DFT results

Au<sub>3</sub>BaSi (P4/nmm) by DFT-r2SCAN (remark: metallic, and in good metals electrons carry most of the heat) -> ratio of bulk modulus to shear modulus 3.17, longitudinal sound velocity 3.18 km/s, transverse acoustic velocity 1.50 km/s, average speed of sound 1.69 km/s, Debye characteristic temperature 177 K, amorphous limit of the lattice thermal conductivity 0.43 W/(m·K)
(101) ZrYSb surface (I4/mmm), outermost layer half a layer of Zr, subsurface Y by r2SCAN+rVV10 -> out-of-plane displacement of outer zirconium atoms (positive away from the slab centre) -0.21 Å
Cu<sub>2</sub>NiMg (P4/mmm) by DFT-r2SCAN -> unscreened Drude ħω_p 5.57 eV, lowest principal unscreened plasma frequency 4.34 eV, lowest plasmon energy 10.02 eV, negative of the ratio of the real to the imaginary part of the permittivity at 633 nm 0.32, solar absorptivity of the opaque material 34 %, daylight transmittance of a 10 nm film 22 %
NiMgN (P4/mmm) by WC -> ⟨v<sub>F</sub>⟩ 3.367 10⁵ m/s
ScBaF<sub>5</sub> (P4/mmm) by DFT-r2SCAN -> electron effective mass 3.36 m_0
Zr<sub>3</sub>Sr<sub>2</sub>O<sub>8</sub> (C2/m), point defect F<sub>O</sub>, 8j site at (0.1, 0.22, 0.89), most favorable growth conditions for the defect by r2SCAN with HSE06 band edges (remark: further charges may be stable) -> E<sub>form</sub> (E<sub>F</sub> at midgap) -1.19 eV
AlYGe (Cmcm) by DFT-r2SCAN -> phonon energy at which the cumulative resistivity at 77 K reaches 50% of its total 16 meV
KBi2CuS4 (Cmc21) by DFT-r2SCAN (remark: signs depend on the cell's orientation) -> piezoelectric charge constant (d<sub>15</sub>) 20.5 pC/N, piezoelectric charge constant (d<sub>24</sub>) 2.0 pC/N, piezoelectric charge constant (d<sub>31</sub>) -2.0 pC/N, piezoelectric charge constant (d<sub>32</sub>) 15.0 pC/N, piezoelectric charge constant (d<sub>33</sub>) 48.7 pC/N
Hf4Zr3N8 (C2/m) by DFT-r2SCAN -> small-sphere absorption in water over the 400–700 nm range 31 μm²/μm³, small-sphere absorption in water over the 700–1350 nm range 11 μm²/μm³
Ba2ScInS5 (Cmc21) by r2SCAN+rVV10 -> stiffness coefficient c<sub>44</sub> 26.0 GPa, stiffness coefficient c<sub>55</sub> 35.6 GPa, stiffness coefficient c<sub>66</sub> 30.8 GPa
Li2HP3O9 (P1) by DFT-r2SCAN -> computed band gap E<sub>g</sub> 6.63 eV
K2NpPuS4 (P2/m) by r2SCAN+rVV10 shifted to the HSE06 gap -> n (λ = 589 nm, E nearly ⊥ bc) 2.27, n at 589 nm along the indicatrix axis 4° from the crystallographic c axis 2.26, index of refraction for b-polarized light (589 nm) 2.80
Al<sub>8</sub>Zr<sub>3</sub>Sc (R3m) by DFT-r2SCAN -> electric field gradient (EFG) V<sub>zz</sub> at scandium nuclei -0.13 ×10²¹ V/m², electric field gradient asymmetry η at the scandium nucleus 0.00, magnitude of C<sub>Q</sub>(Sc) 0.683 MHz, highest-frequency Sc NQR line 0.146 MHz
MgNaRb<sub>2</sub>F<sub>6</sub> (Fm-3m) by DFT-r2SCAN -> net magnetization 0.077 T, Fermi-level spin polarization -100 %
Al<sub>2</sub>BNP<sub>2</sub> (Cm) by MACE-MPA-0 (machine-learned potential) -> volume 14.1 A^3/atom
Ca3NiP4 (Immm) by DFT-r2SCAN -> volume 20.8 A^3/atom